Calculated properties

[r2SCAN+rVV10] ordered Ba0.5Sr0.5As in P-62m: mean Bader basin volume (Ba) = 29.9 Å³, mean Bader basin volume (Sr) = 21.7 Å³, mean Bader basin volume (As) = 40.5 Å³
[DFT-r2SCAN] Zn in C2/m: mean Bader basin volume (Zn) = 14.4 Å³